Calculated properties

[r2SCAN] tetragonal Be3SiAs2Te2 (space group P-4m2, #115): total spin moment = 0.00 μB/formula unit
[r2SCAN] tetragonal Rb2MnBr4 (space group I4/mmm, #139) (remark: not the ground state): total spin moment = 5.00 μB/formula unit
[r2SCAN] La3Rh2Pt (space group P21/m): total spin moment = 0.00 μB/formula unit
[PBEsol] tetragonal Sm2ZnAl (space group P4/mmm, #123) (remark: another spin order may be lower): total spin moment = 11.98 μB/formula unit
[r2SCAN] orthorhombic EuAg2SiS4 (space group I222, #23): total spin moment = 7.00 μB/formula unit
[r2SCAN] trigonal Li3GdSb2 (space group P-3m1, #164): total spin moment = 0.00 μB/formula unit
[r2SCAN+rVV10] Ag2ZnSnS3 (space group I-42m): total spin moment = 0.00 μB/formula unit
[rVV10] trigonal vanadium ditelluride (space group P-3m1, #164) (remark: other calculations of this phase find no net moment): total spin moment = 1.18 μB/formula unit
[r2SCAN] tetragonal TbTl (space group P4/mmm, #123) (remark: 4f moments left out; the magnetic order is undecided): total spin moment = 0.25 μB/formula unit
[r2SCAN] tetragonal Ni9SnGe2 (space group P4/mmm, #123): total spin moment = 0.44 μB/formula unit
[r2SCAN] triclinic Gd8Al7SbO24 (space group P-1, #2) (remark: the magnetic order is undecided): total spin moment = 0.00 μB/formula unit
[HSE06] CrAsSiO (space group Pmma) (remark: another spin order may be lower): total spin moment = 3.31 μB/formula unit
[PBE+U] tetragonal Rb2NaFeF5 (space group P4/mbm, #127) (remark: another spin order may be lower): total spin moment = 4.00 μB/formula unit
[r2SCAN] L12 Cu3Al (space group Pm-3m): total spin moment = 0.00 μB/formula unit
[TASK] rhombohedral nickel metasilicate (space group R-3, #148) (remark: other calculations of this phase find no net moment): total spin moment = 2.00 μB/formula unit
[r2SCAN+rVV10] tetragonal RbAlCl4 (space group I41/a, #88): total spin moment = 0.00 μB/formula unit
[r2SCAN+rVV10] BaGa2As2 (space group P2/m): total spin moment = 0.00 μB/formula unit
[r2SCAN+rVV10] tetragonal Sc2Sb (space group P4/nmm, #129) (remark: the magnetic order is undecided): total spin moment = 0.40 μB/formula unit
[LDA] BaLi9Co2 (space group P6/mmm) (remark: another spin order may be lower): total spin moment = 2.16 μB/formula unit
[r2SCAN] Ni4Rh4Pt (space group I4/mmm): total spin moment = 7.79 μB/formula unit
[r2SCAN] hexagonal Zr2CSb2 (space group P63/mmc, #194): total spin moment = 0.00 μB/formula unit
[PBEsol] tetragonal Hf2FeRh (space group P4/mmm, #123) (remark: other calculations of this phase find no net moment): total spin moment = 0.65 μB/formula unit
[r2SCAN] Sr3Zn2Sn2 (space group Immm): total spin moment = 0.00 μB/formula unit
[PBE+D3(BJ)] VPt2Se4Te2 (space group P-3m1) (remark: another spin order may be lower): total spin moment = 1.45 μB/formula unit